DFT results

Formula  Space group  Method  Bader partial charge averaged over Sr sites [e]  Bader partial charge averaged over Mg sites [e]  Bader partial charge averaged over Ni sites [e]
orthorhombic NiMgSr  Immm, No. 71  r2SCAN  1.19  0.77  -1.96